First-principles data

| Formula | Space group | Method | Result |
|---|---|---|---|
| AuPSe2 | Pm | rVV10 | cell volume (Z = 1) 102.3 Å³ |
| Br₄CaInTl | Cm | PBEsol | volume of the unit cell 466.7 Å³; number of formula units Z 2 |
| CsHO | Pnma | r²SCAN | conventional cell volume 222.6 Å³; number of formula units Z 4 |
| AlN₂Y | P3m1 | PBEsol | volume of the unit cell 56.34 Å³; number of formula units Z 1 |
| Sc₈Se₇Te | C2/m | PBEsol | unit cell volume 651.7 Å³; number of formula units Z 2 |
| CGaV₂ | P6₃/mmc | LDA | cell volume (8 atoms) 90.67 Å³ |
| Hf₂In₃Mg | P2/m | PBEsol | unit cell volume (6 atoms) 125.1 Å³ |
| CuPdP | P4/nmm | PBEsol | cell volume V (Z = 2) 79.66 Å³ |
| La₂NiP₂Pt | P6̄m2 | r²SCAN | unit-cell volume 121.7 Å³; number of atoms in the cell 6 |
| YRh2Ga2C | Fmmm | PBEsol | cell volume V (24 atoms) 394.0 Å³ |
| Hf₂NTi | Amm2 | r²SCAN | cell volume V 128.7 Å³; number of formula units Z 2 |
| Hf₃O₈Sn | P4̄m2 | PET-OMAD-S (machine-learned potential) | cell volume V (Z = 1) 132.7 Å³ |
| LuSi2TaO8 | I-4 | PET-OMAD-S (machine-learned potential) | volume of the unit cell 233.5 Å³; number of formula units Z 2 |
| Na₄O₅Te | P1̄ | r2SCAN+rVV10 | cell volume V 237.0 Å³; number of atoms in the cell 20; volume per atom 11.85 Å³ |
| C₂GaZr₃ | P6₃/mmc | r²SCAN | unit cell volume (Z = 2) 188.8 Å³ |
| RuRh4Al5 | P4/mmm | r2SCAN+rVV10 | unit cell volume 131.3 Å³; number of atoms in the cell 10; volume per atom 13.13 Å³ |
| HgSe | P4₂/mnm | Stillinger-Weber (force field) | conventional cell volume (Z = 4) 242.4 Å³ |
| BePb₂S₃ | Immm | HSE06 | conventional cell volume 260.1 Å³; number of atoms in the cell 12; volume per atom 21.68 Å³ |
| BaLa₂O₆Sn | R3 | r²SCAN | unit cell volume (hexagonal axes) 507.1 Å³; number of formula units Z 3; volume per atom 16.90 Å³ |
| Al₄Ga₃InP₈ | R3m | r²SCAN | unit-cell volume (hexagonal axes) 1008 Å³; number of formula units Z 3 |
| BiSbF6 | Pm | r2SCAN+rVV10 | unit cell volume 114.2 Å³; number of formula units Z 1 |
| Y2AuS | Cmcm | PBEsol | unit cell volume 352.5 Å³; number of atoms in the cell 16; volume per atom 22.03 Å³ |
| HfIr₃ | Pm3̄m | rMS-RPBEl | cell volume V 60.30 Å³; number of formula units Z 1 |
| AgCu₂ | P3₁12 | r²SCAN | unit-cell volume (Z = 3) 121.0 Å³ |
| Bi₂Ca₂Cd | Pm | r2SCAN+rVV10 | unit cell volume 1381 Å³; number of formula units Z 9 |
| Ir₂Mg | Fd3̄m | r²SCAN | unit cell volume 391.7 Å³; number of formula units Z 8; volume per atom 16.32 Å³ |
| Cl₅Pb₂Rb | I4/mcm | r2SCAN+rVV10 | unit cell volume 889.0 Å³; number of formula units Z 4 |
| HfSi₂Zr | P2₁/m | PBE | volume of the conventional unit cell 139.8 Å³; number of formula units Z 2 |
| NbScSn | P4/nmm | TM | volume of the unit cell (6 atoms) 127.5 Å³ |
| InN | P4₂/mnm | r2SCAN+D3(BJ) | volume of the conventional unit cell (Z = 4) 129.6 Å³; volume per atom 16.21 Å³ |
| Zr3Al | Pm-3n | PBEsol | volume of the unit cell (Z = 2) 164.6 Å³ |
| Ge₂Ra₃SeSi₂ | I4cm | r2SCAN+rVV10 | unit-cell volume (Z = 4) 1055 Å³ |